Calculated properties

YSi3N5 [No. 19], conduction electrons by HSE06 + SOC -> thermoelectric power (TEP) at 300 K with doping of 1e+18 per cubic centimetre -671 μV K⁻¹, thermoelectric power (TEP) at 300 K with doping of 1e+19 per cubic centimetre -474 μV K⁻¹, thermoelectric power (TEP) at 300 K with doping of 1e+20 per cubic centimetre -287 μV K⁻¹, thermoelectric power (TEP) at 300 K with doping of 1e+21 per cubic centimetre -130 μV K⁻¹
In2Sn2O7 [No. 227], conduction electrons by r2SCAN + SOC -> thermoelectric power (TEP) at 300 K with doping of 1e+18 per cubic centimetre -280 μV K⁻¹, thermoelectric power (TEP) at 300 K with doping of 1e+19 per cubic centimetre -111 μV K⁻¹, thermoelectric power (TEP) at 300 K with doping of 1e+20 per cubic centimetre -29 μV K⁻¹
hexagonal tungsten carbide [No. 187], hole carriers by HSE06 + SOC -> thermoelectric power (TEP) at 300 K with doping of 1e+18 per cubic centimetre 2 μV K⁻¹, thermoelectric power (TEP) at 300 K with doping of 1e+19 per cubic centimetre 2 μV K⁻¹, thermoelectric power (TEP) at 300 K with doping of 1e+20 per cubic centimetre 2 μV K⁻¹, thermoelectric power (TEP) at 300 K with doping of 1e+21 per cubic centimetre 10 μV K⁻¹
KZnB3O6 [No. 2], hole carriers by r2SCAN + SOC -> thermoelectric power (TEP) at 300 K with doping of 1e+18 per cubic centimetre 727 μV K⁻¹, thermoelectric power (TEP) at 300 K with doping of 1e+19 per cubic centimetre 528 μV K⁻¹, thermoelectric power (TEP) at 300 K with doping of 1e+20 per cubic centimetre 331 μV K⁻¹, thermoelectric power (TEP) at 300 K with doping of 1e+21 per cubic centimetre 144 μV K⁻¹
ilmenite TiSnO3, conduction electrons by r2SCAN + SOC (remark: The undoped crystal's own electrons and holes change the coefficient by 10 μV/K or more up to 10¹⁸ per cm³ at 900 K, and the second set's often at heavier doping and lower temperature too. Those values hang on the gap, and on giving electrons and holes the same relaxation time. r2SCAN usually makes a gap too narrow. HSE06 gives these bands a gap of 1.88 eV) -> thermoelectric power (TEP) at 300 K with doping of 1e+18 per cubic centimetre -744 μV K⁻¹, thermoelectric power (TEP) at 300 K with doping of 1e+19 per cubic centimetre -545 μV K⁻¹, thermoelectric power (TEP) at 300 K with doping of 1e+20 per cubic centimetre -347 μV K⁻¹, thermoelectric power (TEP) at 300 K with doping of 1e+21 per cubic centimetre -150 μV K⁻¹
ordered Cd0.75Zn0.25O [No. 65], conduction electrons by HSE06 + SOC -> thermoelectric power (TEP) at 300 K with doping of 1e+18 per cubic centimetre -278 μV K⁻¹, thermoelectric power (TEP) at 300 K with doping of 1e+19 per cubic centimetre -109 μV K⁻¹, thermoelectric power (TEP) at 300 K with doping of 1e+20 per cubic centimetre -28 μV K⁻¹
PtSi3As2 [P1], electrons by r2SCAN + SOC (remark: The undoped crystal's own electrons and holes change the coefficient by 10 μV/K or more up to 10¹⁸ per cm³ at 600 K and up to 10¹⁹ at 900 K, and the second set's often at heavier doping and lower temperature too. Those values hang on the gap, and on giving electrons and holes the same relaxation time. r2SCAN usually makes a gap too narrow. HSE06 gives these bands a gap of 0.76 eV) -> thermoelectric power (TEP) at 300 K with doping of 1e+18 per cubic centimetre -372 μV K⁻¹, thermoelectric power (TEP) at 300 K with doping of 1e+19 per cubic centimetre -191 μV K⁻¹, thermoelectric power (TEP) at 300 K with doping of 1e+20 per cubic centimetre -105 μV K⁻¹, thermoelectric power (TEP) at 300 K with doping of 1e+21 per cubic centimetre -28 μV K⁻¹
CdSiAsP [No. 24], hole carriers by r2SCAN + SOC -> thermoelectric power (TEP) at 300 K with doping of 1e+18 per cubic centimetre 397 μV K⁻¹, thermoelectric power (TEP) at 300 K with doping of 1e+19 per cubic centimetre 224 μV K⁻¹, thermoelectric power (TEP) at 300 K with doping of 1e+20 per cubic centimetre 133 μV K⁻¹, thermoelectric power (TEP) at 300 K with doping of 1e+21 per cubic centimetre 73 μV K⁻¹
Li2CaHfF8 [No. 82], conduction electrons by HSE06 + SOC (remark: The electrons are so heavy that they may hop rather than move in bands, which the calculation assumes) -> thermoelectric power (TEP) at 300 K with doping of 1e+18 per cubic centimetre -806 μV K⁻¹, thermoelectric power (TEP) at 300 K with doping of 1e+19 per cubic centimetre -607 μV K⁻¹, thermoelectric power (TEP) at 300 K with doping of 1e+20 per cubic centimetre -409 μV K⁻¹, thermoelectric power (TEP) at 300 K with doping of 1e+21 per cubic centimetre -207 μV K⁻¹
Rb2TeSe4 [No. 12], hole carriers by HSE06 + SOC -> thermoelectric power (TEP) at 300 K with doping of 1e+18 per cubic centimetre 612 μV K⁻¹, thermoelectric power (TEP) at 300 K with doping of 1e+19 per cubic centimetre 415 μV K⁻¹, thermoelectric power (TEP) at 300 K with doping of 1e+20 per cubic centimetre 229 μV K⁻¹, thermoelectric power (TEP) at 300 K with doping of 1e+21 per cubic centimetre 83 μV K⁻¹
BiSbTe3 [No. 160], hole carriers by HSE06 + SOC -> thermoelectric power (TEP) at 300 K with doping of 1e+18 per cubic centimetre 109 μV K⁻¹, thermoelectric power (TEP) at 300 K with doping of 1e+19 per cubic centimetre 190 μV K⁻¹, thermoelectric power (TEP) at 300 K with doping of 1e+20 per cubic centimetre 110 μV K⁻¹, thermoelectric power (TEP) at 300 K with doping of 1e+21 per cubic centimetre 29 μV K⁻¹
CuMg2InS4 [I-42m], holes by HSE06 + SOC -> thermoelectric power (TEP) at 300 K with doping of 1e+18 per cubic centimetre 668 μV K⁻¹, thermoelectric power (TEP) at 300 K with doping of 1e+19 per cubic centimetre 471 μV K⁻¹, thermoelectric power (TEP) at 300 K with doping of 1e+20 per cubic centimetre 279 μV K⁻¹, thermoelectric power (TEP) at 300 K with doping of 1e+21 per cubic centimetre 121 μV K⁻¹